Computed values

r²SCAN with HSE06 band edges predicts that an Ag contact to SiGe(110) has an electron Schottky barrier of 0.77 eV and a hole Schottky barrier of 0.27 eV.
r²SCAN+rVV10 predicts that Pnma Ca3SiO(110) on P-3m1 CaZn2P2(0001) has an ideal work of separation (W_sep) of 0.92 J/m², a shortest nearest-neighbor distance across the interface of 2.62 angstrom and an interface dipole potential step ΔV of -1.13 eV.
r²SCAN+rVV10 predicts that BiRaLiSe₃ [#11] has an electric field gradient Vzz at Bi of -11.4 ×10²¹ V/m², an EFG asymmetry (Bi) of 0.15, a magnitude of e²qQ/h at the Bi site of 116 MHz and a frequency of the uppermost Bi NQR line of 19.3 MHz.
r²SCAN+rVV10 predicts that Sr₂GeSbAs [#11] has an atomic volume of 31.5 Å^3/atom.
r²SCAN+rVV10 gives the Ga₂Ni₃Sc (10-10) surface [#194] (thickness t = 3.5 Å) a γ_surf of 2.14 J/m².
r²SCAN and r²SCAN+rVV10 predicts that HfCu₂Ba₂Se₅ [#12] has a high-frequency dielectric constant ε∞ of 8.56, an ε0 − ε∞ of 18.8, a refractive index n of 2.93, a refractive index anisotropy (Δn) of 0.415, a R (below Eg) of 0.241 and an electronic polarisability of 42.0 Å³ per formula unit.
r²SCAN predicts that Sb diffusing interstitially in α-quartz silicon(IV) oxide [#154] (q=-1) (remark: r2SCAN's barrier changed by +0.34 eV from the smaller supercell to the larger, so it may not be converged in the cell's size; The lowest form's or the saddle's largest moves, in the smaller cell and then in HSE06, add up to over 0.8 Å, so HSE06's value is less sure) has a migration energy barrier along the [0 0 1] direction of 0.87 eV.
r²SCAN+rVV10 gives AlCd₂AgTe₄ [#121] an electric field gradient Vzz at Ag of 3.50 ×10²¹ V/m², an EFG asymmetry (Ag) of 0.00, an electric field gradient Vzz at Cd of -0.69 ×10²¹ V/m², an EFG asymmetry (Cd) of 0.00, an electric field gradient Vzz at Al of 0.072 ×10²¹ V/m² and an EFG asymmetry (Al) of 0.00.
r²SCAN predicts that Be₂ZnSe₃ [#156] has an atomic volume of 19.0 Å^3/atom.
r²SCAN predicts that PaCo2SiC [Cmcm] has an electric field gradient Vzz at Co of -1.28 ×10²¹ V/m², an EFG asymmetry (Co) of 0.62, a magnitude of e²qQ/h at the Co site of 13.0 MHz, a frequency of the uppermost Co NQR line of 2.67 MHz, an electric field gradient Vzz at Si of 1.49 ×10²¹ V/m² and an EFG asymmetry (Si) of 0.53.
r²SCAN predicts that Pt₅YSb [#123] has a (1/ρ)(dρ/dT) at 300 K of 0.35 % per K, a resistivity ρ at T = 77 K of 3.5 uOhm cm, a resistivity of a 8 nm nanowire along the most favorable of the three axes at 300 K of 49 uOhm cm, a current-weighted carrier mean free path ℓ (300 K) of 33 nm, a Drude relaxation time at 300 K of 36 fs and an electronic contribution to the thermal conductivity at 300 K (Wiedemann–Franz law) of 43 W m-1 K-1.
r²SCAN predicts that Zn₃Y₃Si [#44] has a saturation magnetization of 0.064 T and a spin polarization ratio at the Fermi level of 7 %.
a dielectric-dependent hybrid + spin-orbit coupling gives the junction between YSc₀.₂₅In₀.₇₅O₃ and SrTiO₃ on a (001) Sr₀.₅Pb₀.₅TiO₃ substrate (remark: this method failed a lab check: barrier for electrons) an Ec(SrTiO₃) - Ec(YSc₀.₂₅In₀.₇₅O₃) of -1.91 eV.
LDA predicts that Hg₂Cd₂SeTe₃ [#156] has an atomic volume of 31.7 Å^3/atom.
r²SCAN predicts that Zn₃CuCa₄ [#25] has a single-crystal elastic constant C44 of 16.2 GPa, a single-crystal elastic constant C55 of 20.7 GPa and a single-crystal elastic constant C66 of 22.9 GPa.
r²SCAN+rVV10 predicts that HfRaAs₂ [#166] has a computed band gap Eg of 0.00 eV.